DFT results

MgVIr₂ (P4/mmm, #123) | DFT-r2SCAN | states at the Fermi level per eV per atom of its element (V 3d) 1.07 | states at the Fermi level per eV per atom of its element (Ir 5d) 0.44
BaPbCl₄ (P4/mmm, #123) | DFT-r2SCAN | formation energy -2.14 eV per atom
Y₄CoAu₃ (P4/mmm, #123) | DFT-r2SCAN | magnetisation 0.061 T | spin polarisation at Fermi level 8 %
Cs₂SrCl₄ (Pbam, #55) | r²SCAN+rVV10 | energy above hull 33 meV/atom | cohesive energy 3.82 eV/atom | density 3.18 g/cm³
NaAg₃F₆ (Amm2, #38) | DFT-r2SCAN | formation energy -1.58 eV per atom
SiGe (53.125% Ge)/Si interface grown on Si₀.₅Ge₀.₅(001) | HSE06 + spin-orbit coupling | electron barrier from the first layer into the second -0.466 eV | hole barrier from the first layer into the second 0.293 eV | computed first layer's gap 0.965 eV | computed second layer's gap 0.793 eV
NASICON-type MnTi₄(PO₄)₆ | r²SCAN+U | magnetic moment 0.14 μB per atom
AcIrH₆ (R3̄m, #166), Ce_Ac center, substituted fraction x = 1/4 | DFT-HSE06 (remark: doubtful) | computed widest gap near the Fermi level 3.654 eV
MgZnSn₂As₄ (I4̄, #82) | r²SCAN+rVV10 | mean on site force constant (Mg) 103 N/m | mean on site force constant (Zn) 94 N/m | mean on site force constant (Sn) 167 N/m | mean on site force constant (As) 148 N/m
sodium diselenide (NaSe) (Immm, #71) | BLYP | density of states within about 0.2 eV of the Fermi level 0.469 states/eV per atom | mean Fermi velocity 5.150 10⁵ m/s
Sr₇ZrSi₆O₂₁ (R3̄, #148) | DFT-HSE06 | computed band gap 6.21 eV
ScZrTi₂As₂ (I4mm, #107) | DFT-r2SCAN | magnetic moment 0.00 μB per atom